DFT results

Calculations on TaTiSi2 (Pmc2_1) (superlattice period 2 + 2) with GGA-PBEsol yield a density of states within about 0.4 eV of the Fermi level of 0.508 states/eV per atom.
With r²SCAN, we obtain for Mn4HgO5 (I4/m) (non-spin-polarized) a density of states within about 0.4 eV of the Fermi level of 1.238 states/eV per atom and an energy relative to the ferromagnetic start of 2709 meV per Mn atom.
With GGA-PBEsol, we obtain for C15 HfFe2 (Fd-3m) a density of states within about 0.4 eV of the Fermi level of 0.891 states/eV per atom, a spin polarisation near the Fermi level of -10.49 % and a largest spin moment on one atom of 1.750 μB.
Calculations on CaCu2O3 (Pmmn) with r2SCAN-L yield a density of states within about 0.4 eV of the Fermi level of 0.287 states/eV per atom.
With r²SCAN, we obtain for Zr5TaRu8Ga2 (P2/m) (+2.4% biaxial (100) strain at constant perpendicular cell length) a density of states within about 0.4 eV of the Fermi level of 0.312 states/eV per atom, an energy relative to the unstrained cell of 25.76 meV/atom and a mean in-plane stress, positive in tension of 10.01 GPa.
Calculations on a manganese-on-aluminum substitution (MnAl) (6-fold site) in δ-Al3Ni2 (P-3m1) (on 1 of 18 sublattice sites) with AM05 yield a density of states within about 0.4 eV of the Fermi level of 0.341 states/eV per atom, a spin polarisation near the Fermi level of 2.39 %, a net spin moment of the cell of 4.253 μB and a largest spin moment on one atom of 3.474 μB.
With vdW-DF-cx, we obtain for 2H-NbSe2 a density of states within about 0.4 eV of the Fermi level of 0.746 states/eV per atom.
With GGA-PBEsol, we obtain for Ge11C (P3m1) a density of states within about 0.4 eV of the Fermi level of 0.130 states/eV per atom, a shear modulus (Hill average) of 46.32 GPa, a Young's modulus (Hill average) of 115.2 GPa, an elastic constant C11 of 135.8 GPa, an elastic constant C12 of 51.94 GPa and an elastic constant C13 of 29.09 GPa.